hexagonal Pd₂Ge was studied in BEEF-vdW, with its ensemble's spread, where its ΔE_f equals -0.49 eV/atom.
Within r²SCAN, orthorhombic Zn₄Ba₃ [Cmcm] is found to have a ΔE_f of -0.17 eV/atom.
A random alloy of Ni₀.₃₆₇B₀.₆₃₃As [F4̄3m] was studied in r²SCAN, where its ΔE_f equals 0.03 eV/atom.
Within r²SCAN, CePm2SmN4 [P2/m] is found to have a ΔE_f of -1.71 eV/atom.